{"compound": "AlGaSi2As2", "space_group": "P63mc", "method": "r²SCAN+rVV10", "volume of the conventional unit cell (12 atoms) [Å³]": 262.0}
{"compound": "Ag", "space_group": "Im-3m", "method": "EAM (force field)", "unit-cell volume (2 atoms) [Å³]": 34.39}
{"compound": "AlGaLa", "space_group": "C2/m", "method": "r²SCAN+D4+SOC", "volume of the conventional unit cell [Å³]": 277.0, "number of formula units Z": 4, "volume per atom [Å³]": 23.08}
{"compound": "filled skutterudite Ru4CeSb12", "method": "r²SCAN+D3", "conventional cell volume (34 atoms) [Å³]": 798.3}
{"compound": "Ru2CaP2", "space_group": "I4/mmm", "method": "PET-OMAD-S (machine-learned potential)", "volume of the unit cell (Z = 2) [Å³]": 156.2}
{"compound": "MoCrSc2N5", "space_group": "P3m1", "method": "DFT (r2SCAN)", "cell volume (72 atoms) [Å³]": 727.9, "volume per atom [Å³]": 10.11}
{"compound": "Sr3RhC3N3", "space_group": "P63/m", "method": "DFT (r2SCAN)", "cell volume V (Z = 2) [Å³]": 370.8}
{"compound": "Ag6Si", "space_group": "R-3m", "method": "DFT (r2SCAN)", "conventional cell volume (hexagonal axes) [Å³]": 356.9, "number of atoms in the cell": 21}
{"compound": "KH3Cu2S2O10", "space_group": "C2/m", "method": "DFT (r2SCAN)", "conventional cell volume (36 atoms) [Å³]": 376.5}
{"compound": "AlScN2", "space_group": "P3m1", "method": "SevenNet-0 (machine-learned potential)", "cell volume V [Å³]": 50.10, "number of formula units Z": 1}
{"compound": "Au2Cu2RbK3Cl4Br8", "space_group": "P-4m2", "method": "MACE-MPA-0+D3(BJ) (machine-learned potential)", "conventional cell volume [Å³]": 586.0, "number of formula units Z": 1, "volume per atom [Å³]": 29.30}
{"compound": "Sr5Sb2O2", "space_group": "Ima2", "method": "r²SCAN+rVV10", "cell volume [Å³]": 1053, "number of atoms in the cell": 36, "volume per atom [Å³]": 29.24}
{"compound": "KCl3", "space_group": "P2/m", "method": "DFT (r2SCAN)", "unit cell volume [Å³]": 130.6, "number of formula units Z": 1}
{"compound": "Ti2LiO4", "space_group": "Imm2", "method": "DFT (r2SCAN)", "unit cell volume (14 atoms) [Å³]": 139.2, "volume per atom [Å³]": 9.940}
{"compound": "YGe2TaO6", "space_group": "Fm-3m", "method": "DFT-PBEsol", "unit-cell volume (40 atoms) [Å³]": 557.7, "volume per atom [Å³]": 13.94}
{"compound": "IrPd5", "space_group": "Amm2", "method": "DFT (r2SCAN)", "unit cell volume (12 atoms) [Å³]": 178.4}
{"compound": "hexagonal WC", "space_group": "P-6m2", "method": "revPBE", "cell volume [Å³]": 21.22, "number of formula units Z": 1}
{"compound": "Ti2ScYO6", "space_group": "P21/c", "method": "DFT-PBEsol", "volume of the unit cell (20 atoms) [Å³]": 230.2, "volume per atom [Å³]": 11.51}
{"compound": "CoAg4S3", "space_group": "R-3", "method": "r²SCAN+rVV10", "conventional cell volume (hexagonal axes) [Å³]": 817.4, "number of atoms in the cell": 48}
{"compound": "Zn2Hg2CdS5", "space_group": "R3m", "method": "DFT (r2SCAN)", "cell volume (hexagonal axes, 30 atoms) [Å³]": 695.7}
{"compound": "InPdPtCa", "space_group": "F-43m", "method": "r²SCAN+SOC", "volume of the unit cell (Z = 4) [Å³]": 302.2, "volume per atom [Å³]": 18.89}
{"compound": "ZnIrTi", "space_group": "P-3m1", "method": "DFT (r2SCAN)", "cell volume [Å³]": 87.18, "number of atoms in the cell": 6}
{"compound": "HfCaF6", "space_group": "C2/m", "method": "mBEEF", "cell volume [Å³]": 309.3, "number of atoms in the cell": 16, "volume per atom [Å³]": 19.33}
{"compound": "post-perovskite PtCaO3", "method": "hybrid DFT (HSE06)", "volume of the unit cell [Å³]": 226.8, "number of formula units Z": 4}